{"compound": "W2Ru5", "space_group": "R-3m, no. 166", "method": "DFT (PBEsol)", "cell volume (hexagonal axes, 21 atoms) [Å³]": 296.1}
{"compound": "MoAl2", "space_group": "P6/mmm", "method": "MACE-MPA-0 (machine-learned potential)", "cell volume [Å³]": 45.08, "number of atoms in the cell": 3}
{"compound": "La3Si2", "space_group": "P4/mbm, no. 127", "method": "revPBE+D3", "cell volume [Å³]": 264.3, "number of formula units Z": 2}
{"compound": "NaLiLa6Co4Zn2B4", "space_group": "P4mm, no. 99", "method": "r2SCAN+rVV10", "unit cell volume [Å³]": 367.7, "number of formula units Z": 1, "volume per atom [Å³]": 20.43}
{"compound": "Sr4Ni4Sb3AsN2", "space_group": "P1", "method": "MACE-MPA-0 (machine-learned potential)", "cell volume [Å³]": 295.1, "number of atoms in the cell": 14, "volume per atom [Å³]": 21.08}
{"compound": "PbMnF6", "space_group": "R-3m, no. 166", "method": "r2SCAN meta-GGA", "volume of the conventional unit cell (hexagonal axes) [Å³]": 304.6, "number of atoms in the cell": 24}
{"compound": "Co4IrPtNi2Si8", "space_group": "Cm, no. 8", "method": "DFT (PBEsol)", "unit cell volume [Å³]": 394.3, "number of formula units Z": 2, "volume per atom [Å³]": 12.32}
{"compound": "Rh4Ir2In3SbS4", "space_group": "P2, no. 3", "method": "HSE06 hybrid DFT", "unit cell volume (14 atoms) [Å³]": 247.8}
{"compound": "SrAu3Ge", "space_group": "I4mm, no. 107", "method": "r2SCAN meta-GGA", "cell volume V [Å³]": 222.7, "number of formula units Z": 2}
{"compound": "germanium selenide", "space_group": "Pmn21, no. 31", "method": "optB86b-vdW", "unit cell volume [Å³]": 90.76, "number of atoms in the cell": 4, "volume per atom [Å³]": 22.69}
{"compound": "AgIn", "space_group": "P6/mmm, no. 191", "method": "r2SCAN meta-GGA", "cell volume V [Å³]": 137.3, "number of atoms in the cell": 6}
{"compound": "gadolinium hydroxide", "space_group": "R3c, no. 161", "method": "r2SCAN+rVV10", "volume of the unit cell (hexagonal axes) [Å³]": 455.7, "number of atoms in the cell": 42, "volume per atom [Å³]": 10.85}
{"compound": "KNa2VO4", "space_group": "I-42m, no. 121", "method": "LDA+U", "conventional cell volume (16 atoms) [Å³]": 224.2}
{"compound": "C2H6Zn", "space_group": "P21/c, no. 14", "method": "r2SCAN+D3(BJ)", "cell volume [Å³]": 332.8, "number of formula units Z": 4}
{"compound": "TaNbPt2Si2", "space_group": "Pmn21, no. 31", "method": "DFT (PBEsol)", "volume of the conventional unit cell [Å³]": 179.3, "number of formula units Z": 2}
{"compound": "La2Rh", "space_group": "P-3m1, no. 164", "method": "PET-OMat-S (machine-learned potential)", "unit cell volume (3 atoms) [Å³]": 101.5}
{"compound": "bromide of Millon's base (Hg2NBr)", "method": "r2SCAN+D4", "unit cell volume [Å³]": 422.1, "number of atoms in the cell": 16}
{"compound": "SnGe3", "space_group": "C2/m", "method": "DFT (PBEsol)", "unit cell volume (16 atoms) [Å³]": 411.8}
{"compound": "ZnGeFe4O8", "space_group": "F-43m, no. 216", "method": "DFT (PBEsol)", "conventional cell volume [Å³]": 589.2, "number of formula units Z": 4}
{"compound": "selenium", "space_group": "Pm-3m, no. 221", "method": "PET-MAD-S 1.6 (machine-learned potential)", "unit cell volume (1 atom) [Å³]": 22.35}
{"compound": "Ti3BC", "space_group": "R-3m, no. 166", "method": "r2SCAN meta-GGA", "unit cell volume (hexagonal axes, 30 atoms) [Å³]": 370.5}
{"compound": "CuAl", "space_group": "Pm-3m", "method": "DFT (PBEsol)", "volume of the unit cell [Å³]": 25.96, "number of atoms in the cell": 2}
{"compound": "Cu", "space_group": "Fm-3m", "method": "DFT (PBE)", "unit cell volume [Å³]": 47.91, "number of atoms in the cell": 4}
{"compound": "ScAg3As2O8", "space_group": "C2/m", "method": "HSE06 hybrid DFT", "unit cell volume [Å³]": 380.9, "number of atoms in the cell": 28}
{"compound": "MoW6Al", "space_group": "R-3m, no. 166", "method": "EAM (force field)", "unit cell volume (hexagonal axes) [Å³]": 390.6, "number of formula units Z": 3, "volume per atom [Å³]": 16.27}
{"compound": "Pb7PtI16", "space_group": "C2/m", "method": "rev-vdW-DF2", "volume of the unit cell [Å³]": 2009, "number of formula units Z": 2}
{"compound": "SrGa2Al3TaO11", "space_group": "P63mc", "method": "r2SCAN meta-GGA", "unit cell volume [Å³]": 376.2, "number of atoms in the cell": 36, "volume per atom [Å³]": 10.45}
{"compound": "Lu3InC", "space_group": "Pm-3m, no. 221", "method": "DFT-LDA", "unit cell volume (5 atoms) [Å³]": 100.9}
{"compound": "Al3BN4", "space_group": "P-43m, no. 215", "method": "DFT (PBEsol)", "conventional cell volume (Z = 1) [Å³]": 73.94, "volume per atom [Å³]": 9.243}
{"compound": "orthorhombic lead chloride", "method": "DFT (PBE)", "unit cell volume [Å³]": 338.6, "number of atoms in the cell": 12, "volume per atom [Å³]": 28.22}
{"compound": "YBO3", "space_group": "Pm-3m", "method": "TPSS", "unit cell volume [Å³]": 41.69, "number of formula units Z": 1}
{"compound": "In4NAs2P", "space_group": "R3m", "method": "DFT-LDA", "unit cell volume (hexagonal axes, Z = 3) [Å³]": 567.1, "volume per atom [Å³]": 23.63}